First-principles data

Compound  Space group  Functional  Volume of the unit cell [Å³]  Number of atoms in the cell
RuW2Ta  F-43m, No. 216  vdW-DF  263.9  16